Simulation summary

ordered Ir2Ge0.5Si0.5 [P4/mmm] / rev-vdW-DF2 / unit-cell volume (6 atoms): 92.66 Å³
ditantalum silicide (Ta2Si) [I4/mcm] / r²SCAN / unit cell volume (12 atoms): 192.1 Å³ / volume per atom: 16.01 Å³
SnCd8Ge7P16 [I-4] / r²SCANh / unit cell volume: 1452 Å³ / number of formula units Z: 2
EuGa2Se4 [Fddd] / BLYP / conventional cell volume (Z = 32): 6548 Å³
PtCaP [Pmc2_1] / r²SCAN+rVV10 / cell volume V: 234.1 Å³ / number of atoms in the cell: 12
CdPb2Te3 [P-3m1] / r²SCAN+rVV10 / unit cell volume (6 atoms): 191.2 Å³
Cu2Ni [C2/m] / vdW-DF3-opt2 / unit cell volume (Z = 4): 133.2 Å³
Bi5In2Ba5 [C2/m] / r²SCAN+rVV10 / unit cell volume (24 atoms): 936.7 Å³
ordered Na0.5Li0.5BNH5 [P-1] / r²SCAN+rVV10 / unit cell volume: 264.6 Å³ / number of atoms in the cell: 32 / volume per atom: 8.270 Å³
Al5Ag [Pmmm] / PBEsol / unit cell volume (6 atoms): 97.60 Å³ / volume per atom: 16.27 Å³
PdSr3Li [P-1] / r²SCAN / unit-cell volume (Z = 2): 364.9 Å³
ThU6O44S8 [Fm-3] / r²SCAN / unit cell volume: 4859 Å³ / number of formula units Z: 4